[revTPSS] BaPbTi2O6 (No. 107): unit cell volume (20 atoms) = 252.4 Å³
[r2SCAN meta-GGA] Hf4InSiC2 (No. 187): cell volume V = 132.2 Å³, number of atoms in the cell = 8
[PET-MAD-S 1.6 (machine-learned potential)] zinc-blende AlN: conventional cell volume = 83.51 Å³, number of formula units Z = 4, volume per atom = 10.44 Å³
[SevenNet-0 (machine-learned potential)] Nb2CN (No. 44): cell volume V (Z = 2) = 92.17 Å³, volume per atom = 11.52 Å³
[r2SCAN meta-GGA] Nb6SeS (No. 200): cell volume V (8 atoms) = 132.6 Å³
[r2SCAN meta-GGA] MgTe2O5 (No. 15): volume of the unit cell = 454.8 Å³, number of formula units Z = 4
[DFT-LDA] HgPbSn2S3Se (No. 6): unit cell volume (Z = 1) = 186.3 Å³
[revM06] KRhTe2 (No. 164): cell volume = 111.2 Å³, number of formula units Z = 1
[r2SCAN meta-GGA] Mo2RhCo (Pmmm): unit cell volume = 54.52 Å³, number of atoms in the cell = 4, volume per atom = 13.63 Å³
[SCAN+rVV10] LuMoN2 (No. 166): unit-cell volume (hexagonal axes, Z = 3) = 134.7 Å³, volume per atom = 11.23 Å³
[r2SCAN meta-GGA] IrNiSi (No. 131): unit cell volume = 81.22 Å³, number of formula units Z = 2, volume per atom = 13.54 Å³
[RPBE] TiVWGe6 (No. 3): volume of the unit cell (Z = 1) = 142.0 Å³, volume per atom = 15.78 Å³